{"compound": "C19H13ClO", "space_group": "Pc, #7", "method": "HSE", "calculated smallest valence-to-conduction band separation at the same k-point [eV]": 2.87, "calculated energy gap including spin-orbit interaction [eV]": 2.84}